Simulation summary

B2 RuAl (Pm-3m), (110) surface by r2SCAN (remark: on (110), next to Ru) -> dissociation barrier of adsorbed CH4 (r2SCAN) 0.65 eV, DFT-r2SCAN reaction barrier for CH4 dissociation starting from the free molecule and clean surface 0.532 eV, energy of dissociatively adsorbed CH4 with adjacent fragments, using the r²SCAN functional -0.28 eV, r²SCAN transition state energy for dissociative chemisorption of CH4 0.53 eV